formula & space group & theory & cell volume [Å³] & number of formula units Z & volume per atom [Å³] \\
\hline
monoclinic AlGa5N6 & Cm, monoclinic & GFN1-xTB (tight binding) & 308.4 & 2 & 12.85 \\